DFT results

r2SCAN meta-GGA gives C3 Hf2 Nb1 [P-3m1, No. 164] a mean imaginary dielectric constant ε₂ due to interband transitions at wavelengths of 800 to 2500 nm of 21. r2SCAN meta-GGA gives In2 Nb5 [C2/m, No. 12] a mean imaginary dielectric constant ε₂ due to interband transitions at wavelengths of 800 to 2500 nm of 48. r2SCAN meta-GGA predicts that BaZnSi [Pmmm] has a mean imaginary dielectric constant ε₂ due to interband transitions at wavelengths of 800 to 2500 nm of 19. r2SCAN meta-GGA predicts that Ag1 Au15 In4 [P4/mmm, No. 123] has a mean imaginary dielectric constant ε₂ due to interband transitions at wavelengths of 800 to 2500 nm of 21. r2SCAN meta-GGA predicts that Ba1 Ga1 Sn2 [P21/m, No. 11] has a mean imaginary dielectric constant ε₂ due to interband transitions at wavelengths of 800 to 2500 nm of 19. r2SCAN meta-GGA predicts that Al2 Fe1 Mn1 [Pmmm, No. 47] has a mean imaginary dielectric constant ε₂ due to interband transitions at wavelengths of 800 to 2500 nm of 28. r2SCAN meta-GGA gives LaPtAs [I41md] a mean imaginary dielectric constant ε₂ due to interband transitions at wavelengths of 800 to 2500 nm of 15. r2SCAN meta-GGA predicts that Cu8 Rb3 S6 [C2/m, No. 12] has a mean imaginary dielectric constant ε₂ due to interband transitions at wavelengths of 800 to 2500 nm of 1.4. r2SCAN+rVV10 gives Bi1 P2 Se3 Y6 [C2/m, No. 12] a mean imaginary dielectric constant ε₂ due to interband transitions at wavelengths of 800 to 2500 nm of 16. r2SCAN meta-GGA predicts that Mo1 Si6 Ta2 [C222, No. 21] has a mean imaginary dielectric constant ε₂ due to interband transitions at wavelengths of 800 to 2500 nm of 18. r2SCAN meta-GGA predicts that In1 Pt2 Zr1 [P63/mmc, No. 194] has a mean imaginary dielectric constant ε₂ due to interband transitions at wavelengths of 800 to 2500 nm of 16. r2SCAN meta-GGA predicts that Sb1 Sc2 Se1 [P-6m2, No. 187] has a mean imaginary dielectric constant ε₂ due to interband transitions at wavelengths of 800 to 2500 nm of 8.6. r2SCAN meta-GGA predicts that Al1 Ir1 Ti4 [C2/m, No. 12] has a mean imaginary dielectric constant ε₂ due to interband transitions at wavelengths of 800 to 2500 nm of 38. r2SCAN meta-GGA predicts that Ni2 P2 Zn1 [C2/m, No. 12] has a mean imaginary dielectric constant ε₂ due to interband transitions at wavelengths of 800 to 2500 nm of 17. r2SCAN meta-GGA predicts that As2 Ca2 Ni1 [C2/m, No. 12] has a mean imaginary dielectric constant ε₂ due to interband transitions at wavelengths of 800 to 2500 nm of 8.9. r2SCAN meta-GGA gives Au1 Pd3 Sn1 [C2/c, No. 15] a mean imaginary dielectric constant ε₂ due to interband transitions at wavelengths of 800 to 2500 nm of 23.